At the HSE06 hybrid DFT level, half-Heusler TiPtGe (F-43m) (-3% biaxial strain in the (110) plane) shows a calculated energy gap of 1.47 eV.
According to GGA-PBEsol, BaMnWO6 (P312) (+2% uniaxial strain along [11-20], other dimensions held) (remark: without LO-TO splitting) has an ω_max(Γ) of 772 1/cm.
At the r²SCAN+U level, ZnInMoO4 (No. 74) (at 300 K) shows a κ_lat of 22 W m⁻¹ K⁻¹, a κL (isotopically pure) of 22 W m⁻¹ K⁻¹, a lattice thermal conductivity including grain-boundary scattering (100 nm grains) of 8.7 W m⁻¹ K⁻¹, a thermal diffusivity of the lattice of 8.2 mm²/s, an isochoric heat capacity Cv of 2.64 MJ/(m³ K) and a heat-capacity-weighted relative anharmonic linewidth (% of phonon frequency) of 0.97.
According to r²SCAN with HSE06 band edges, crystalline NbPd deposited on ZrO2, with 4.5 interfacial O atoms per nm² (remark: a learned potential made the glass; doubtful) has a ΦBp of 3.681 eV.
According to HSE06+SOC, the interface of GaAs with Al0.6875Ga0.3125As0.5625P0.4375 (substrate: GaAs(001)) has an electron barrier from GaAs into Al0.6875Ga0.3125As0.5625P0.4375 of 0.041 eV, a hole barrier from GaAs into Al0.6875Ga0.3125As0.5625P0.4375 of 0.543 eV, a calculated band gap of GaAs of 1.304 eV and a calculated band gap of Al0.6875Ga0.3125As0.5625P0.4375 of 1.888 eV.
At the r2SCAN meta-GGA level, CaAg2RhF8 (No. 10) shows an electron occupation of the 4d subshell per silver atom of 9.7, a mean energy of the filled silver 4d states measured from the Fermi level of -1.78 eV, an electron occupation of the 4d subshell per rhodium atom of 6.9, a mean energy of the filled rhodium 4d states measured from the Fermi level of -2.34 eV, an electron occupation of the 2p subshell per fluorine atom of 5.6 and a mean energy of the filled fluorine 2p states measured from the Fermi level of -4.32 eV.
According to r²SCAN with HSE06 band edges, the V_S defect in DyPS4 (No. 142) (site 32g at 0.09 0.11 0.0) (remark: further charges may be stable) has an E_ZPL (electron capture, initial charge +1) of 2.15 eV, a relaxation energy E_rel (electron capture, initial charge +1) of 0.97 eV, a mean energy of the phonons coupled to electron capture by a center of charge +1 of 39 meV, a lower-bound Huang-Rhys factor for capture of an electron by the defect with charge +1 of 25.0, a classical electron capture barrier for charge state +1 of 0.35 eV and a luminescence band maximum for radiative capture of an electron by the defect with charge +1 of 1.18 eV.
At the r2SCAN meta-GGA level, YbMn2As2 (No. 164) shows an As quadrupolar coupling constant CQ (absolute value) of 2.50 MHz and a highest nuclear quadrupole resonance frequency of arsenic of 1.25 MHz.
At the Boltzmann transport at a constant relaxation time (r²SCAN's bands fitted to HSE06's, with spin-orbit coupling) level, Bi2MgTe4 (R-3m) (temperature: 900, bands: hse06, doping: 20) shows a p-type Seebeck coefficient S (CRTA, p = 10²⁰ cm⁻³, T = 900 K) of 173 μV K⁻¹, an inertial (conductivity) effective mass at 900 K with 10²⁰ holes/cm³ of 0.71 m_0, a Fermi surface complexity factor at 900 K for a hole concentration of 10²⁰ cm⁻³ of 0.8, a p-type PF_max (900 K, τ = 10 fs) of 30.6 μW/(cm K²), a doping-optimized p-type power factor along the most favorable axis at 900 K for a 10 fs scattering time of 54.9 μW/(cm K²) and a p-type power factor anisotropy at 900 K (best-axis peak over worst-axis value at the same doping) of 2.3.
At the r²SCAN+rVV10 with HSE06 band edges level, Mg vacancy in Mg2In2Se5 (P-3m1) shows a transition level (+4/+3) above Ev of 0.05 eV, a transition level (+4/+3) below Ec of 1.39 eV, a triple donor level (+3/+2) above Ev of 0.35 eV, a triple donor level (+3/+2) below Ec of 1.10 eV, a transition level (+2/0) above Ev of 0.53 eV and a transition level (+2/0) below Ec of 0.92 eV.
According to r2SCAN meta-GGA, SnMoO4 (No. 109) has a bulk resistivity times mean free path along the axis where the product is largest of 206 ×10⁻¹⁶ Ω m² and a transport spin polarisation of 100 %.
According to r²SCAN+rVV10, cinnabar-type HgSe (P3221) has a mean Bader charge on mercury atoms of 0.42 e and a mean Bader charge on selenium atoms of -0.42 e.
At the PET-OMat-S (machine-learned potential) level, Ti3W4 (No. 42) shows an enthalpy of formation of 0.00 eV per atom.
At the r2SCAN meta-GGA level, CuAlTeSe (No. 9) (remark: signs depend on the cell's orientation) shows an electrooptic constant r11 of 0.62 pm/V, an electrooptic constant r62 of 0.44 pm/V, an electrooptic constant r21 of 0.28 pm/V and an electrooptic constant r33 of -0.12 pm/V.
At the r²SCAN+SOC level, Ba3CoMn2O9 (No. 12) shows a magnetic anisotropy constant K of 0.30 MJ/m³ and a magnetocrystalline anisotropy (MCA) of 0.12 meV per magnetic atom.
At the r2SCAN meta-GGA level, FeNi14As (No. 123) shows an average atomic basin volume of iron from Bader analysis of 10.1 Å^3, an average atomic basin volume of nickel from Bader analysis of 10.6 Å^3 and an average atomic basin volume of arsenic from Bader analysis of 13.7 Å^3.
According to r²SCAN+rVV10 with HSE06 band edges, Si3Ge(112) [diamond structure (110)] with a CdZnTe2(100) [zincblende (110)] overlayer has a hole barrier from CdZnTe2 into Si3Ge of -0.71 eV and an electron barrier from Si3Ge into CdZnTe2 of -0.01 eV.
At the r2SCAN meta-GGA level, MnCr2Se3S (No. 8) (at 300 K) shows a cutoff frequency for 50% of the phonon heat transport in 100 nm grains of 75 1/cm and a cutoff frequency for 90% of the phonon heat transport in 100 nm grains of 143 1/cm.
According to r2SCAN meta-GGA, Ba5Re3O15F (No. 185) has a Pugh's ratio B/G of 2.62, a compressional wave velocity of 3.89 km s⁻¹, a speed of sound (transverse waves) of 1.95 km s⁻¹, an average speed of sound of 2.19 km s⁻¹, a Debye temperature θD of 255 K and a glass limit of κ_lat of 0.66 W m⁻¹ K⁻¹.
According to r2SCAN meta-GGA, AuInCr4S8 (No. 216) has an effective density of states in the valence band at room temperature of 2.7e+20 per cm³, a separation of the two highest valence bands in the VBM spin channel of 0.00 eV and an absolute energy difference between the majority- and minority-spin VBMs of 0.04 eV.
According to r²SCAN+rVV10, AuSb4 (No. 14) has a mean Bader charge on gold atoms of -0.55 e and a mean Bader charge on antimony atoms of 0.14 e.
According to HSE06 hybrid DFT, Eu2MgReO6 (No. 14) has a calculated energy gap of 0.12 eV.
At the r²SCAN+rVV10 level, Ba2Ca2SbAsO (No. 107) (at 600 K) shows a median speed of heat-carrying phonons along the highest-κ direction of 2.0 km s⁻¹ and a median lifetime of heat-carrying phonons along the direction of highest thermal conductivity of 5.1 ps.
At the r²SCAN+SOC level, AgMnHF6 (No. 1) shows a magnetization due to electron spin of 0.31 T.
According to r²SCAN+rVV10, Ba2LaGeSe5 (No. 36) has a bulk elastic modulus of 38 GPa.
At the r2SCAN meta-GGA level, La2Y (No. 164) shows a hyperbolic bandwidth of 0.00 eV and a mean interband ε″ (800–2500 nm) of 39.
At the r2SCAN meta-GGA level, the 119Sn Mössbauer spectrum of Zr8Sn (I4/mmm) shows a Sn Mössbauer shift δ (w.r.t. CaSnO3 or SnO2) of 1.54 mm/s, a quadrupole splitting ΔEQ of Sn of 0.32 mm/s, an EFG tensor eigenvalue Vzz for Sn of -3.91 ×10²¹ V/m² and a (Vxx − Vyy)/Vzz at the Sn site of 0.00.
At the r²SCAN+U level, a substitutionally disordered alloy of BiAl0.625Fe0.375O3 (No. 161) shows an average sphere-integrated spin moment magnitude per Fe atom of 3.91 μB.
At the r²SCAN+SOC level, Cu2HgSiSe2S2 (No. 5) (remark: The undoped crystal's own electrons and holes change the coefficient by 10 μV/K or more up to 10¹⁸ per cm³ at 600 K and up to 10¹⁹ at 900 K, and the second set's often at heavier doping and lower temperature too. Those values, of which some even have their sign reversed, hang on the gap, and on giving electrons and holes the same relaxation time. r2SCAN usually makes a gap too narrow. HSE06 gives these bands a gap of 1.19 eV) shows an undoped σ/τ along the least conducting axis at room temperature of 0.00022 ×10¹⁸ per Ω m s, an undoped σ/τ along the least conducting axis at 600 K of 0.054 ×10¹⁸ per Ω m s and an undoped σ/τ along the least conducting axis at 900 K of 0.42 ×10¹⁸ per Ω m s.
At the r2SCAN meta-GGA level, BaLaSi2Ge2 (No. 164) shows an intrinsic resistivity at 300 K of 60.8 μΩ·cm.
According to r2SCAN meta-GGA, AgRh5Se8 (No. 216) has an enthalpy of formation of -0.43 eV per atom.
At the r²SCAN+rVV10 level, TiP2Se6 (No. 146) (at 300 K) shows a κ_lat of 3.9 W m⁻¹ K⁻¹, a κL (isotopically pure) of 3.9 W m⁻¹ K⁻¹, a lattice thermal conductivity including grain-boundary scattering (100 nm grains) of 2.4 W m⁻¹ K⁻¹, a thermal diffusivity of the lattice of 2.6 mm²/s, an isochoric heat capacity Cv of 1.46 MJ/(m³ K) and a heat-capacity-weighted relative anharmonic linewidth (% of phonon frequency) of 1.0.